Calculated properties

According to r2SCAN+U+rVV10, NiBi2O5 (C2/c) has a magnetic moment of 0.00 μB/formula unit.